First-principles data

Q: What does G0W0 from r2SCAN give for MoNbKO₆ (R3m) (start: r²SCAN)?
A: The smallest vertical quasi-particle gap at the G₀W₀ level with an r²SCAN reference is 3.56 eV and the ΔEg (direct minus fundamental, G0W0 from r²SCAN) is 0.04 eV.

Task: estimate the MACE-MPA-0 (machine-learned potential) result for Co₇Zr₄Ge₆ (Im-3m) (+1.5% uniaxial strain along [001]).
Answer: strain energy 2.112 meV per atom and σ_uniaxial (tensile > 0) 3.088 GPa